Simulation summary

r2SCAN+SOC run on Ba2BiO4 (#1), electron transport (remark: The undoped crystal's own electrons and holes change the coefficient by 10 μV/K or more up to 10¹⁸ per cm³ at 300 K, up to 10¹⁹ at 600 K and up to 10²⁰ at 900 K, and the second set's often at heavier doping and lower temperature too. Those values hang on the gap, and on giving electrons and holes the same relaxation time. r2SCAN usually makes a gap too narrow. HSE06 gives these bands a gap of 0.59 eV) finished: Seebeck coefficient at 600 K and a carrier concentration of 1e+18 cm⁻³ = -122 uV/K, Seebeck coefficient at 600 K and a carrier concentration of 1e+19 cm⁻³ = -186 uV/K, Seebeck coefficient at 600 K and a carrier concentration of 1e+20 cm⁻³ = -212 uV/K, Seebeck coefficient at 600 K and a carrier concentration of 1e+21 cm⁻³ = -54 uV/K
r2SCAN+rVV10 run on C16H14N2OS2 (#5) finished: electric field gradient (EFG) V_zz at oxygen nuclei = -17.5 ×10²¹ V/m², asymmetry parameter of the electric field gradient at O = 0.23, O quadrupolar coupling constant C_Q (absolute value) = 10.8 MHz, highest pure quadrupole resonance frequency of oxygen = 3.21 MHz
r2SCAN+rVV10 run on C26H18Mn4N20O10 (#2) finished: volume = 10.2 Å³/atom
r2SCAN+rVV10 run on I4/m Hf5Te4(110) on R-3c In5Cl9(01-12) finished: minimum atom–atom distance between film and substrate = 2.49 Å, interface dipole = -0.90 eV
r2SCAN meta-GGA run on Zr3Zn5 (#65) finished: Im ε_inter at ħω = 3 eV = 15, Im ε_inter at ħω = 5 eV = 8.7
r2SCAN meta-GGA run on SrAuZn2In (#107) finished: CIE 1976 lightness = 87, a* = 1, b* = 3, CIELAB chroma C* = 3
r2SCAN+rVV10 run on Hg2CdTe2S (#36), evaluated at temperature T = 300 K finished: κ_lat = 0.43 W/mK, isotopically pure lattice thermal conductivity = 0.43 W/mK, lattice thermal conductivity κ_L for 100 nm grains = 0.36 W/mK, lattice thermal diffusivity = 0.34 mm²/s, volumetric heat capacity at constant volume = 1.28 MJ/(m³ K), mode-heat-capacity-weighted average anharmonic linewidth as a percentage of frequency = 7.4
DFT (PBEsol) run on LuHfNbO6 (#163) finished: lowest zone-centre optic mode frequency (negative when imaginary) = 49.97 cm^-1, average electronic part of the relative permittivity = 4.952, zero-frequency electronic refractive index (directional average) = 2.225, birefringence Δn (n_e − n_o) = -0.263
DD-RSH-CAM run on ZnInGaO4 (R3m), Ca on In's site (remark: further charges may be stable) finished: zero-phonon line energy E_ZPL for capture of an electron by the defect with charge 0 = 2.87 eV, structural relaxation energy after a defect of charge 0 captures an electron = 1.32 eV, mean phonon energy ħω for electron capture at q = 0 = 44 meV, lower bound on the HR factor for electron capture at charge 0 = 30.0, classical energy barrier to non-radiative electron capture by the defect in charge state 0 = 0.46 eV, photoluminescence peak energy for radiative recombination of a conduction-band electron with the defect in charge state 0 = 1.55 eV
r2SCAN meta-GGA run on Bi25GaO39 (#1) finished: hole mass m_h at 8° off the b-axis = 1.8 mₑ, hole mass 9° off the bc-plane normal = 2.6 mₑ, hole effective mass m_h* at 6° from the (001) normal = 4.2 mₑ
r2SCAN meta-GGA run on LaVON (P4/nmm) finished: net magnetization = 0.00 μB/atom
r2SCAN with HSE06 band edges run on PdSi on a Si(110) substrate, with W segregation (remark: this method failed its lab check) finished: E_c − E_F at the interface = 0.60 eV, E_F − E_v at the interface = 0.52 eV
r2SCAN+rVV10 with HSE06 band edges run on Dy4Te3S4 (#12), tellurium vacancy, Wyckoff position 4i (0.37, 0, 0.63), at the chemical potential limit that most favours the defect (remark: further charges may be stable) finished: formation energy at the VBM for charge state 0 = 0.26 eV, formation energy at the VBM for charge state -1 = 2.06 eV, formation energy at the VBM for charge state -2 = 3.75 eV
r2SCAN+rVV10 run on Na4SnSe4 (#114), evaluated at temperature T = 300 K finished: cubic force at classical thermal amplitudes (% of harmonic) = 24, percentage share of four-phonon interactions in the scattering of heat-conducting phonons = 10, percent of lattice heat conduction due to interband phonon tunneling = 19
r2SCAN+rVV10 run on CsZnSbSe3 (#11) finished: ΔE_hull = 29 meV atom⁻¹, cohesion energy = 3.04 eV per atom, crystal density = 4.83 g/cm3, formation enthalpy with spin-orbit coupling = -0.807 eV per atom
r2SCAN+rVV10 run on orthorhombic Gd3NbO7(100) on top of cubic CaF2(110) finished: work of separation (WoS) = 1.25 J m⁻², minimum atom–atom distance between film and substrate = 2.16 Å, interface dipole = -0.28 eV
r2SCAN meta-GGA run on LaAuO2 (#71) finished: electron effective mass along the a axis = 0.30 mₑ, conduction-band effective mass along b = 0.67 mₑ, m_e* along c = 8.5 mₑ
PET-MAD-S 1.6+D3(BJ) (machine-learned potential) run on TiSnPtS6 (R3) finished: lowest zone-centre optic mode frequency (negative when imaginary) = 58.27 cm^-1
r2SCAN meta-GGA run on Hf6IrSe2 (#189) finished: electric field gradient (EFG) V_zz at selenium nuclei = -6.31 ×10²¹ V/m², asymmetry parameter of the electric field gradient at Se = 0.00
r2SCAN meta-GGA run on TmTc2 (#194) finished: absorption cross section per unit volume of a small sphere in water from 400 to 700 nm = 12 μm²/μm³, absorption cross section per unit volume of a small sphere in water from 700 to 1350 nm = 3.0 μm²/μm³
DFT (PBEsol) run on Cd2AlNS2 (#36), using the Zn2AlNS2 cell parameters finished: electron band mass = 0.24 mₑ
r2SCAN meta-GGA run on La2CuIrO6 (C2/m) finished: electron band mass = 3.00 mₑ
r2SCAN meta-GGA run on Sr2Mg6Ge3 (#189) finished: Ge quadrupolar coupling constant C_Q (absolute value) = 20.8 MHz, highest pure quadrupole resonance frequency of germanium = 3.31 MHz
r2SCAN+rVV10 shifted to the HSE06 gap run on Rb4H2BrCl (#10) finished: direct optical absorption onset E_onset at 1 μm⁻¹ = 4.80 eV, computed absorption onset relative to the band gap = 0.40 eV, direct optical absorption onset E_onset at 10 μm⁻¹ = 5.01 eV, direct-transition absorption coefficient α(589 nm) = 0.00 per μm, theoretical maximum power conversion efficiency of a 0.5 μm thick solar cell from direct absorption = 0.0 %
HSE06 hybrid DFT run on SrZnInGe2 (Imm2) finished: lowest zone-centre optic mode frequency (negative when imaginary) = 60.19 cm^-1
r2SCAN meta-GGA run on Sm3Mn4Sn4 (#71) finished: size of the spin moment μ_S per manganese atom with spin-orbit interaction, neglecting 4f moments = 3.95 μB
r2SCAN+rVV10 run on CsCuPaS4 (#11) finished: hyperbolic bandwidth = 0.63 eV, absorptive part ε_2 of the interband dielectric function averaged from 800 to 2500 nm = 1.8
AM05 run on Nd3Ni13B2 (P6/mmm) (remark: 4f moments left out) finished: net magnetization = 0.06 μB/atom; vs measured: Nd3Ni13B2 (phase not stated): saturation moment per atom 0.381 μB (4.2 K, at 9 T)
GW (G₀W₀@r2SCAN) run on AuGeP (C2) finished: computed E_g^dir = 1.07 eV, quasiparticle weight at the valence band maximum = 0.78, CBM quasiparticle weight Z = 0.79, computed SOC-corrected band gap = 0.57 eV, computed E_g^dir (with SOC) = 0.97 eV
r2SCAN meta-GGA run on Ti2Fe3Zn (#194) finished: Im ε_inter at ħω = 0.5 eV = 68, Im ε_inter at ħω = 0.75 eV = 50, Im ε_inter at ħω = 1 eV = 38, Im ε_inter at ħω = 1.25 eV = 38, Im ε_inter at ħω = 1.5 eV = 34, Im ε_inter at ħω = 2 eV = 25
r2SCAN+DMFT at 600 K with a fixed double counting run on L12-ordered Fe3Pt finished: magnetic-ion contribution to the states at the poorer edge of the DMFT gap (0 if there is no gap or a wide band sets it) = 0.00 %, DMFT lasting moment m averaged over the Fe sites = 1.90 μB
r2SCAN meta-GGA run on Ca4PdPt3 (#123) finished: Fermi-level DOS projected onto Ca 3d orbitals (per eV per Ca atom) = 0.13, Fermi-level DOS projected onto Pd 4d orbitals (per eV per Pd atom) = 0.12, Fermi-level DOS projected onto Pt 5d orbitals (per eV per Pt atom) = 0.12